Calculated properties

When the Ta-Co-Ni compound Ta4CoNi (#67) is calculated with GGA-PBEsol, the cell volume V (24 atoms) is 363.2 Å³ and the volume per atom is 15.13 Å³. We ran r²SCAN on Ca15Eu(O2)16 (#139) and found that its volume of the conventional unit cell is 1160 Å³ and its number of atoms in the cell is 96. We ran optB88-vdW on Ti4GeC2Sb (#187) and found that its unit cell volume (8 atoms) is 114.0 Å³. We ran r2SCAN+rVV10 on Pd5AuC2 (palladium gold carbide) (#5) and found that its conventional cell volume is 213.6 Å³ and its number of atoms in the cell is 16.